Computed values

1T-VSe2 was studied in PBEsol+DMFT, where its computed electronic band gap equals 0.00 eV.
Within vdW-DF2, tetragonal MoWN [P4/nmm] (using the VMoN cell parameters) is found to have a computed electronic band gap of 0.00 eV.
Within DFT (LDA), monoclinic C16H6N4O4 [P21] (at 1.5 GPa) is found to have a computed electronic band gap of 1.20 eV.
Within DFT-PBEsol, tetragonal SnPbAl2Rb2 [P4mm] (shear strain of +2.25% between the [110] and [001] directions) is found to have a computed electronic band gap of 0.00 eV.
monoclinic HfBaSb2O8 [C2/m] was studied in evGW@r2SCAN, where its computed electronic band gap equals 5.70 eV.
Within TASK, triclinic CaSrI2Br2 [P-1] is found to have a computed electronic band gap of 5.15 eV.
Within r2SCAN+rVV10, monoclinic Ga2GeBr8 [C2/m] is found to have a computed electronic band gap of 2.94 eV.
Within DFT-HSE06, A15 RhCr3 ((001) in-plane biaxial strain of +0.5%) is found to have a computed electronic band gap of 0.00 eV. When unstrained RhCr3 (A15, Pm-3n) is measured, the band gap is 0 eV (a metal, no gap).
Within DFT-HSE06, monoclinic KCeCO7P [P21] is found to have a computed electronic band gap of 2.81 eV.
Within DFT-HSE06, tetragonal Ni5Fe4 [I4/mmm] (remark: doubtful: it relaxed to a cell whose proportions differ from the given one's by over 8%) is found to have a computed electronic band gap of 0.00 eV.
BiI2F [Immm] was studied in DFT-HSE06, where its computed electronic band gap equals 3.02 eV.
Within PBE0, orthorhombic FeNaO2 [Pna21] is found to have a computed electronic band gap of 5.38 eV.
tetragonal Cu6CsP2 [I4/mmm] was studied in DFT-r2SCAN, where its computed electronic band gap equals 0.00 eV.
HfLiZn [P-6m2] (on the lattice of HfCuZn) was studied in MS0, where its computed electronic band gap equals 0.00 eV.
Within vdW-DF3-opt2, orthorhombic PH3 [Ama2] is found to have a computed electronic band gap of 4.05 eV.
Within HISS, orthorhombic TaInO4(100) surface [Cmmm] (16.9 Å thick film) is found to have a computed electronic band gap of 2.55 eV.
trigonal LuBaIO6 [P312] was studied in DFT-r2SCAN, where its computed electronic band gap equals 2.89 eV.
MgCu4S3Te2 [R3m] was studied in HSEsol, where its computed electronic band gap equals 0.00 eV.
orthorhombic Al3Mn3V2 [Immm] was studied in DFT-r2SCAN, where its computed electronic band gap equals 0.00 eV.
Within DFT-HSE06, rhombohedral MgAgF3 [R-3c] is found to have a computed electronic band gap of 4.28 eV.
cubic In2Sr6O [Fm-3m] (under uniaxial strain of -1% in the [111] direction) was studied in DFT-HSE06, where its computed electronic band gap equals 0.00 eV.
Within DFT-HSE06, HfRuGe [Pnma] (-0.5% biaxial strain in the (100) plane) is found to have a computed electronic band gap of 0.00 eV.
Na5TeO6 [C2/m] was studied in DFT-HSE06, where its computed electronic band gap equals 0.49 eV.
Within DFT-r2SCAN, tetragonal ZnNiMg4 [I4/mcm] is found to have a computed electronic band gap of 0.00 eV.